Task: estimate the r²SCAN+rVV10 with HSE06 band edges result for a missing S atom in WSeS in P-3m1, #164 (2d position, fractional coordinates 1/3, 2/3, 0.94).
Answer: transition level above valence band (0/-1) 0.96 eV, transition level below conduction band (0/-1) 0.22 eV, transition level above valence band (-1/-2) 1.15 eV and transition level below conduction band (-1/-2) 0.03 eV

Q: What does r²SCAN with HSE06 band edges give for the Dy self-interstitial in ZnDy2S4 in Pnma, #62 (remark: further charges may be stable; 4f levels left out)?
A: The transition level above valence band (+3/+2) is 2.12 eV, the transition level below conduction band (+3/+2) is 1.21 eV, the transition level above valence band (+2/+1) is 2.56 eV and the transition level below conduction band (+2/+1) is 0.76 eV.